{"compound": "ZrPtSi₂", "space_group": "Cmcm", "method": "r²SCAN", "energy above the convex hull [meV per atom]": 42, "cohesive energy per atom [eV atom⁻¹]": 6.06, "density of states at the Fermi energy [per eV per atom]": 0.16, "band-structure Sommerfeld coefficient γ_band [mJ/(mol K²)]": 1.48, "density [g/cm^3]": 8.66, "formation enthalpy with spin-orbit coupling [eV atom⁻¹]": -0.882}
{"compound": "NaSmSe₂", "space_group": "R3̄m", "method": "r2SCAN+rVV10", "C_V at 50 K [J/(mol K)]": 38.0, "C_V at 100 K [J/(mol K)]": 74.4, "C_V at 200 K [J/(mol K)]": 92.4, "C_V at 298 K [J/(mol K)]": 96.4, "C_V at 600 K [J/(mol K)]": 98.8, "C_V at 1000 K [J/(mol K)]": 99.6}
{"compound": "IrPS", "space_group": "Pmn2₁", "method": "r2SCAN, harmonic", "upper-to-lower edge frequency ratio of the lowest phonon band gap (r2SCAN, 1 if no gap)": 1.28, "zero-point vibrational energy (ZPVE) from the r2SCAN meta-GGA [meV per atom]": 56.3, "S_vib(298 K, r2SCAN) [J/(mol K)]": 61.8}
{"compound": "epsilon-Bi₂O₃", "method": "r²SCAN", "S_vib(50 K) [J/(mol K)]": 23.5, "S_vib(100 K) [J/(mol K)]": 55.0, "S_vib(200 K) [J/(mol K)]": 105.5, "S_vib(298 K) [J/(mol K)]": 144.5, "S_vib(600 K) [J/(mol K)]": 223.0, "S_vib(1000 K) [J/(mol K)]": 284.5, "lab value": "Bi2O3 (monoclinic, P21/c): standard entropy 151.5 J/(mol K) (298 K)"}
{"compound": "Ti₃SnO", "space_group": "Pm3̄m", "method": "PBEsol+DMFT", "electronic specific heat coefficient [mJ/(mol K²)]": 36.510}
{"compound": "La₃NiZn₃", "space_group": "Imm2", "method": "PBEsol+DMFT at 600 K with a fixed double counting", "spectral weight on magnetic ions normalised to the total at the poorer edge of the DMFT energy gap, assigned 0 if there is no gap or a broad band sets it [%]": 0.00, "electronic heat capacity coefficient by DMFT [mJ/(mol K²)]": 14.42}
{"compound": "magnesioferrite (MgFe₂O₄)", "method": "r2SCAN+U", "S_vib(50 K) [J/(mol K)]": 3.5, "S_vib(100 K) [J/(mol K)]": 19.6, "S_vib(200 K) [J/(mol K)]": 67.9, "S_vib(298 K) [J/(mol K)]": 114.8, "S_vib(600 K) [J/(mol K)]": 219.8, "S_vib(1000 K) [J/(mol K)]": 304.5, "lab value": "standard entropy 123.9 J/(mol K) (298 K)"}
{"compound": "CrP₂(100) slab", "space_group": "C2/m", "system": "7.1 Å film", "method": "PBEsol+DMFT", "electronic specific heat coefficient [mJ/(mol K²)]": 5.739}
{"compound": "Co₄Ni(001) slab", "space_group": "C2/m", "system": "10.5 Å film", "method": "PBEsol+DMFT", "electronic specific heat coefficient [mJ/(mol K²)]": 83.45}
{"compound": "TaNbMo₂", "space_group": "P4/mmm", "method": "PET-OMAD-S (machine-learned potential)", "lowest Γ-point phonon frequency excluding acoustic modes (imaginary reported as negative) [1/cm]": 110.6, "orientation-averaged linear thermal expansion coefficient α_L(300 K) [×10⁻⁶ K⁻¹]": 6.827, "basal-plane linear expansion coefficient α_⊥ at 300 K [×10⁻⁶ K⁻¹]": 6.865, "c-axis coefficient of thermal expansion (CTE) at 300 K [×10⁻⁶ K⁻¹]": 6.750, "mean Gruneisen parameter ⟨γ⟩ (300 K)": 1.779, "heat capacity at constant pressure (300 K) [J/(mol K)]": 95.16}
{"compound": "LiBC₂O₄F₂·2H₂O", "space_group": "P2₁/c", "method": "r2SCAN+rVV10", "C_V at 50 K [J/(mol K)]": 43, "C_V at 100 K [J/(mol K)]": 93, "C_V at 200 K [J/(mol K)]": 168, "C_V at 298 K [J/(mol K)]": 219, "C_V at 600 K [J/(mol K)]": 298, "C_V at 1000 K [J/(mol K)]": 339}
{"compound": "NiFe₂(PO₄)₂", "space_group": "P2₁/c", "method": "r2SCAN+U", "C_V at 50 K [J/(mol K)]": 26, "C_V at 100 K [J/(mol K)]": 87, "C_V at 200 K [J/(mol K)]": 172, "C_V at 298 K [J/(mol K)]": 220, "C_V at 600 K [J/(mol K)]": 285, "C_V at 1000 K [J/(mol K)]": 308}
{"compound": "Sc5Sn2Sb", "space_group": "I4/mcm", "method": "r²SCAN", "energy above the convex hull [meV per atom]": 92, "cohesive energy per atom [eV atom⁻¹]": 4.38, "density of states at the Fermi energy [per eV per atom]": 0.79, "band-structure Sommerfeld coefficient γ_band [mJ/(mol K²)]": 14.96, "density [g/cm^3]": 5.17, "formation enthalpy with spin-orbit coupling [eV atom⁻¹]": -0.734}
{"compound": "L12 PtNi₃", "system": "+2% biaxial strain in the (111) plane", "method": "PBEsol+DMFT", "electronic specific heat coefficient [mJ/(mol K²)]": 41.48}
{"compound": "La₃Mg₃IrAu₂", "space_group": "P6̄2m", "method": "r²SCAN", "energy above the convex hull [meV per atom]": 26, "cohesive energy per atom [eV atom⁻¹]": 4.10, "density of states at the Fermi energy [per eV per atom]": 0.79, "band-structure Sommerfeld coefficient γ_band [mJ/(mol K²)]": 16.74, "density [g/cm^3]": 8.08, "formation enthalpy with spin-orbit coupling [eV atom⁻¹]": -0.677}
{"compound": "Nb₃SeI₃Br₄", "space_group": "P3m1", "method": "r2SCAN+rVV10", "S_vib(50 K) [J/(mol K)]": 58, "S_vib(100 K) [J/(mol K)]": 161, "S_vib(200 K) [J/(mol K)]": 315, "S_vib(298 K) [J/(mol K)]": 416, "S_vib(600 K) [J/(mol K)]": 603, "S_vib(1000 K) [J/(mol K)]": 741}